Simulation summary

[r²SCAN] trigonal Ba₃NiOs₂O₉ (space group No. 164), 189Os Mössbauer spectrum: Os Mössbauer isomer shift with respect to the ¹⁸⁹Ir source = 0.19 mm/s
[r²SCAN] rhombohedral MgOsF₆ (space group No. 148), 189Os Mössbauer spectrum: Os Mössbauer isomer shift with respect to the ¹⁸⁹Ir source = 1.66 mm/s
[r²SCAN] skutterudite PrOs₄As₁₂, 189Os Mössbauer spectrum: Os Mössbauer isomer shift with respect to the ¹⁸⁹Ir source = 0.45 mm/s